Simulation summary

[PBEsol+U] caesium uranate (Cs2UO4) (space group I4/mmm): unit cell volume = 285.3 Å³, number of formula units Z = 2
[r²SCAN+rVV10] Ag2ZrTe3 (space group C2/m): unit cell volume = 666.7 Å³, number of formula units Z = 4